Computed values

crystal	space group	theory	result
Nb1 Ru3 Ta1 W1	Pm	PET-OMat-S (machine-learned potential)	unit cell volume (6 atoms) 94.45 Å³
Nb5 Tl1	Cmmm	PBEsol	unit cell volume 217.5 Å³; number of atoms in the cell 12
CuAu-ordered GaP0.5As0.5	-	PBEsol+D3(BJ)	unit cell volume (4 atoms) 84.98 Å³; volume per atom 21.24 Å³
Ga3 Pd2 Rh1 Sc3	P-62m	r²SCAN	unit cell volume 152.1 Å³; number of atoms in the cell 9
TaNbVN3	P3	PBEsol	unit cell volume (12 atoms) 125.7 Å³
W5Pd2Si10Bi2	I4/mmm	r²SCAN	unit cell volume (38 atoms) 588.2 Å³
Na1 O4 Rb1 Ru1	P-6c2	r²SCAN	unit cell volume (14 atoms) 212.2 Å³
Cu3 O3 S1 Sr1	Pm	MACE-MPA-0 (machine-learned potential)	unit cell volume (Z = 1) 126.8 Å³; volume per atom 15.85 Å³
La2 N1	P63mc	r²SCAN	unit cell volume 158.7 Å³; number of formula units Z 2
SrSiAsP	I212121	HSE06	unit cell volume 386.2 Å³; number of formula units Z 4
La4Ni3O10	Cmce	PBEsol	unit cell volume (68 atoms) 796.3 Å³; volume per atom 11.71 Å³
Ba2 Bi1 O6 Ta1	P21/c	MACE-MPA-0+D3(BJ) (machine-learned potential)	unit cell volume 317.9 Å³; number of atoms in the cell 20
Al1 Ga2 N3	Imm2	PET-OMat-S (machine-learned potential)	unit cell volume (12 atoms) 136.5 Å³; volume per atom 11.37 Å³
Fr2 H6 K1 Rb3	Cm	r2SCAN+rVV10	unit cell volume (24 atoms) 664.1 Å³
F5 K2 P1	I4mm	r2SCAN+D3(BJ)	unit cell volume 252.1 Å³; number of formula units Z 2; volume per atom 15.76 Å³
N8 Ti3 Y5	R-3m	r²SCAN	unit cell volume (hexagonal axes, Z = 3) 597.5 Å³; volume per atom 12.45 Å³
B1 Be2 N1 O6	P1	r2SCAN+rVV10	unit cell volume (10 atoms) 105.5 Å³; volume per atom 10.55 Å³
Ga3 In1 P1 Sb3	Pmm2	LDA	unit cell volume (8 atoms) 215.5 Å³
Cd1 Cs1 Se3 Sm1	Cmcm	revPBE+D3	unit cell volume (24 atoms) 757.9 Å³
C16H6N4O4	P21	r2SCAN+rVV10	unit cell volume 624.0 Å³; number of formula units Z 2
Cl3 Co1 Cs1	P63/mmc	r2SCAN+U+rVV10	unit cell volume 264.5 Å³; number of atoms in the cell 10; volume per atom 26.45 Å³
Al3 N2 P1	P3m1	PBEsol+D3(BJ)	unit cell volume 155.6 Å³; number of atoms in the cell 12; volume per atom 12.97 Å³
Sn2Ge5Pb	R3m	r²SCAN	unit cell volume (hexagonal axes, 24 atoms) 673.1 Å³
Cu1 F4 Sb1	Cmmm	LDA	unit cell volume 170.5 Å³; number of formula units Z 2; volume per atom 14.20 Å³